triclinic Cu2CrCl6 (P-1) by r2SCAN+U+rVV10 => energy above the hull (EAH) 20 meV per atom, total DOS at the Fermi energy 0.61 per eV per atom, unrenormalized Sommerfeld coefficient γ_0 12.87 mJ/(mol K²), mass per unit volume 3.52 g/cm³
tetragonal Ni6Pd2Pt (P4_2/mnm) by r²SCAN => energy above the hull (EAH) 45 meV per atom, energy of cohesion 4.65 eV atom⁻¹, total DOS at the Fermi energy 0.86 per eV per atom, unrenormalized Sommerfeld coefficient γ_0 18.36 mJ/(mol K²), mass per unit volume 11.46 g/cm³, SOC-corrected formation energy 0.001 eV atom⁻¹
orthorhombic TaCrNi (Amm2) by r²SCAN => energy above the hull (EAH) 116 meV per atom, energy of cohesion 5.44 eV atom⁻¹, total DOS at the Fermi energy 0.92 per eV per atom, unrenormalized Sommerfeld coefficient γ_0 6.48 mJ/(mol K²), mass per unit volume 12.03 g/cm³, SOC-corrected formation energy -0.080 eV atom⁻¹
tetragonal Y2VRu5Si2 (P4/mbm) by r²SCAN => energy above the hull (EAH) 8 meV per atom, energy of cohesion 6.01 eV atom⁻¹, total DOS at the Fermi energy 0.32 per eV per atom, unrenormalized Sommerfeld coefficient γ_0 7.4 mJ/(mol K²), mass per unit volume 8.40 g/cm³
trigonal VW4Mo (P-3m1) by r²SCAN => energy above the hull (EAH) 1 meV per atom, energy of cohesion 7.10 eV atom⁻¹, total DOS at the Fermi energy 0.37 per eV per atom, unrenormalized Sommerfeld coefficient γ_0 5.22 mJ/(mol K²), mass per unit volume 15.84 g/cm³, SOC-corrected formation energy -0.064 eV atom⁻¹
orthorhombic YB2C (Pbam) by r²SCAN => energy above the hull (EAH) 0.0 meV per atom, energy of cohesion 6.64 eV atom⁻¹, total DOS at the Fermi energy 0.20 per eV per atom, unrenormalized Sommerfeld coefficient γ_0 1.92 mJ/(mol K²), mass per unit volume 4.73 g/cm³
orthorhombic SrAuZn2Si (Imm2) by r²SCAN => energy above the hull (EAH) 63 meV per atom, energy of cohesion 3.00 eV atom⁻¹, total DOS at the Fermi energy 0.32 per eV per atom, unrenormalized Sommerfeld coefficient γ_0 3.75 mJ/(mol K²), mass per unit volume 7.42 g/cm³, SOC-corrected formation energy -0.445 eV atom⁻¹
rhombohedral Sc4Ir2Zn (R-3m) by r²SCAN => energy above the hull (EAH) 15 meV per atom, energy of cohesion 5.35 eV atom⁻¹, total DOS at the Fermi energy 0.67 per eV per atom, unrenormalized Sommerfeld coefficient γ_0 11.06 mJ/(mol K²), mass per unit volume 7.87 g/cm³, SOC-corrected formation energy -0.801 eV atom⁻¹
orthorhombic BaIn (Pmma) by r²SCAN => energy above the hull (EAH) 28 meV per atom, energy of cohesion 2.77 eV atom⁻¹, total DOS at the Fermi energy 0.44 per eV per atom, unrenormalized Sommerfeld coefficient γ_0 2.10 mJ/(mol K²), mass per unit volume 5.64 g/cm³
monoclinic NiPt3B (C2/m) by r²SCAN => energy above the hull (EAH) 89 meV per atom, energy of cohesion 5.71 eV atom⁻¹, total DOS at the Fermi energy 0.70 per eV per atom, unrenormalized Sommerfeld coefficient γ_0 8.25 mJ/(mol K²), mass per unit volume 16.77 g/cm³, SOC-corrected formation energy -0.121 eV atom⁻¹
Nb13Rh3 (Amm2) by r²SCAN => energy above the hull (EAH) 43 meV per atom, energy of cohesion 6.45 eV atom⁻¹, total DOS at the Fermi energy 0.75 per eV per atom, unrenormalized Sommerfeld coefficient γ_0 28.3 mJ/(mol K²), mass per unit volume 9.17 g/cm³
tetragonal La2Pd3Al4Ge (P-4m2) by r²SCAN => energy above the hull (EAH) 82 meV per atom, energy of cohesion 4.66 eV atom⁻¹, total DOS at the Fermi energy 0.59 per eV per atom, unrenormalized Sommerfeld coefficient γ_0 13.8 mJ/(mol K²), mass per unit volume 6.50 g/cm³
orthorhombic ScNbB4 (Immm) by r²SCAN => energy above the hull (EAH) 16 meV per atom, energy of cohesion 6.83 eV atom⁻¹, total DOS at the Fermi energy 0.13 per eV per atom, unrenormalized Sommerfeld coefficient γ_0 1.80 mJ/(mol K²), mass per unit volume 5.30 g/cm³
tetragonal BaPdPtGa2 (P4/nmm) by r²SCAN => energy above the hull (EAH) 19 meV per atom, energy of cohesion 4.31 eV atom⁻¹, total DOS at the Fermi energy 0.54 per eV per atom, unrenormalized Sommerfeld coefficient γ_0 6.40 mJ/(mol K²), mass per unit volume 9.12 g/cm³, SOC-corrected formation energy -0.798 eV atom⁻¹
orthorhombic ScMg5Ga6 (Immm) by r²SCAN => energy above the hull (EAH) 57 meV per atom, energy of cohesion 2.69 eV atom⁻¹, total DOS at the Fermi energy 0.34 per eV per atom, unrenormalized Sommerfeld coefficient γ_0 9.7 mJ/(mol K²), mass per unit volume 4.41 g/cm³
SrLaNi2Sb2 (P-3m1) by r²SCAN => energy above the hull (EAH) 46 meV per atom, energy of cohesion 4.22 eV atom⁻¹, total DOS at the Fermi energy 0.32 per eV per atom, unrenormalized Sommerfeld coefficient γ_0 4.56 mJ/(mol K²), mass per unit volume 6.60 g/cm³, SOC-corrected formation energy -0.862 eV atom⁻¹
hexagonal Mg2NbB6 (P6/mmm) by r²SCAN => energy above the hull (EAH) 0.0 meV per atom, energy of cohesion 5.64 eV atom⁻¹, total DOS at the Fermi energy 0.16 per eV per atom, unrenormalized Sommerfeld coefficient γ_0 3.33 mJ/(mol K²), mass per unit volume 4.09 g/cm³
tetragonal PdZnInGa (I4mm) by r²SCAN => energy above the hull (EAH) 109 meV per atom, energy of cohesion 2.97 eV atom⁻¹, total DOS at the Fermi energy 0.37 per eV per atom, unrenormalized Sommerfeld coefficient γ_0 3.44 mJ/(mol K²), mass per unit volume 8.19 g/cm³
Nb2Mo2C3 (C2/m) by r²SCAN => energy above the hull (EAH) 40 meV per atom, energy of cohesion 7.10 eV atom⁻¹, total DOS at the Fermi energy 0.47 per eV per atom, unrenormalized Sommerfeld coefficient γ_0 7.77 mJ/(mol K²), mass per unit volume 8.10 g/cm³
tetragonal CaPt2InGe (P4/nmm) by r²SCAN => energy above the hull (EAH) 0.0 meV per atom, energy of cohesion 4.79 eV atom⁻¹, total DOS at the Fermi energy 0.49 per eV per atom, unrenormalized Sommerfeld coefficient γ_0 5.75 mJ/(mol K²), mass per unit volume 10.17 g/cm³, SOC-corrected formation energy -0.822 eV atom⁻¹
orthorhombic LiY6Al5 (Cmmm) by r²SCAN => energy above the hull (EAH) 4 meV per atom, energy of cohesion 4.09 eV atom⁻¹, total DOS at the Fermi energy 0.40 per eV per atom, unrenormalized Sommerfeld coefficient γ_0 11.4 mJ/(mol K²), mass per unit volume 3.95 g/cm³
rhombohedral Zn3Cr3O8 (R-3m) by r2SCAN+U => energy above the hull (EAH) 28 meV per atom, total DOS at the Fermi energy 0.28 per eV per atom, unrenormalized Sommerfeld coefficient γ_0 9.4 mJ/(mol K²), mass per unit volume 5.50 g/cm³
monoclinic Sr3TaO6 (C2/m) by r²SCAN => energy above the hull (EAH) 104 meV per atom, energy of cohesion 6.01 eV atom⁻¹, total DOS at the Fermi energy 0.41 per eV per atom, unrenormalized Sommerfeld coefficient γ_0 9.6 mJ/(mol K²), mass per unit volume 5.79 g/cm³, SOC-corrected formation energy -2.968 eV atom⁻¹
orthorhombic ErAu3 (Pmmn) by r²SCAN (remark: 4f levels left out) => energy above the hull (EAH) 0.0 meV per atom, total DOS at the Fermi energy 0.32 per eV per atom, unrenormalized Sommerfeld coefficient γ_0 2.96 mJ/(mol K²), mass per unit volume 16.29 g/cm³, SOC-corrected formation energy -0.785 eV atom⁻¹